First-principles data

* AlNbO₅Sr (C2/c, No. 15): r²SCAN high-frequency dielectric constant ε∞ 3.93, ionic dielectric constant ε_ion 63.4, refractive index n 1.98, optical anisotropy Δn 0.120, sub-bandgap reflectance 0.108, optical polarizability 12.5 Å³ per formula unit
* Cd₂MgO₃ (P3̄m1, No. 164), p-type carriers: HSE06 with spin–orbit coupling maximum power factor divided by relaxation time at room temperature 87 ×10¹⁰ W/(m K² s), maximum power factor divided by relaxation time at 600 K 140 ×10¹⁰ W/(m K² s), maximum power factor divided by relaxation time at 900 K 160 ×10¹⁰ W/(m K² s)
* Al₂As₄Sr₃ (C2/c, No. 15), evaluated at temperature T = 600 K: r²SCAN+rVV10 100 × F_cubic/F_harmonic at classical thermal displacements 26, percent of heat-carrying phonon scattering due to four-phonon processes 16, tunnelling contribution as a percentage of thermal conductivity 21
* CuPd₆Sc₅ (Immm, No. 71): r²SCAN intensity reflection coefficient at 450 nm 34 %, intensity reflection coefficient at 550 nm 38 %, intensity reflection coefficient at 633 nm 48 %, intensity reflection coefficient at 650 nm 53 %